Q: What does DFT-r2SCAN give for Ag2AuSn4 (space group C2/m)?
A: The (ρλ)_max (worst transport axis) is 14.9 ×10⁻¹⁶ Ω m².

Q: What does DFT-r2SCAN give for SrNi2In3 (space group Cmcm)?
A: The (ρλ)_max (worst transport axis) is 20.2 ×10⁻¹⁶ Ω m².

Task: estimate the DFT-r2SCAN result for Y2PdSn2 (space group C2/m, no. 12).
Answer: (ρλ)_max (worst transport axis) 34.0 ×10⁻¹⁶ Ω m² and spin polarisation of the current 13 %

Task: estimate the DFT-r2SCAN result for SrMg6Sn6 (space group Immm, no. 71).
Answer: (ρλ)_max (worst transport axis) 29.1 ×10⁻¹⁶ Ω m²

Task: estimate the DFT-r2SCAN result for Ti4Fe3Ni (space group Pmmm, no. 47).
Answer: (ρλ)_max (worst transport axis) 13.5 ×10⁻¹⁶ Ω m² and spin polarisation of the current 51 %

Q: What does DFT-r2SCAN give for Zr3WMn8 (space group P1)?
A: The (ρλ)_max (worst transport axis) is 42.2 ×10⁻¹⁶ Ω m² and the spin polarisation of the current is 16 %.

Q: What does DFT-r2SCAN give for Y4Ni6Al23 (space group C2/m)?
A: The (ρλ)_max (worst transport axis) is 43.8 ×10⁻¹⁶ Ω m².

Q: What does DFT-r2SCAN give for Ba5Zn2Sn (space group I4/mcm, no. 140)?
A: The (ρλ)_max (worst transport axis) is 114 ×10⁻¹⁶ Ω m² and the spin polarisation of the current is 14 %.

Q: What does DFT-r2SCAN give for Ca2LaAg6 (space group P6/mmm, no. 191)?
A: The (ρλ)_max (worst transport axis) is 18.6 ×10⁻¹⁶ Ω m².

Q: What does r²SCAN+rVV10 give for SnSb (space group Cmcm, no. 63)?
A: The (ρλ)_max (worst transport axis) is 66.9 ×10⁻¹⁶ Ω m².

Task: estimate the DFT-r2SCAN result for Sr4Pt3Au (space group Pmm2, no. 25).
Answer: (ρλ)_max (worst transport axis) 51.7 ×10⁻¹⁶ Ω m²

Task: estimate the DFT-r2SCAN result for Mg2Ni2PtZn5 (space group P4/mbm, no. 127).
Answer: (ρλ)_max (worst transport axis) 18.1 ×10⁻¹⁶ Ω m²

Q: What does DFT-r2SCAN give for LaIr2Zn2B (space group P4/mmm)?
A: The (ρλ)_max (worst transport axis) is 36.4 ×10⁻¹⁶ Ω m².

Q: What does DFT-r2SCAN give for Fe2NiB (space group I-4, no. 82)?
A: The (ρλ)_max (worst transport axis) is 18.1 ×10⁻¹⁶ Ω m² and the spin polarisation of the current is 73 %.

Q: What does DFT-r2SCAN give for NaGe6As6 (space group C2/m, no. 12)?
A: The (ρλ)_max (worst transport axis) is 66.7 ×10⁻¹⁶ Ω m².

Q: What does DFT-r2SCAN give for Ni4CuZn (space group Cmmm, no. 65)?
A: The (ρλ)_max (worst transport axis) is 13.5 ×10⁻¹⁶ Ω m².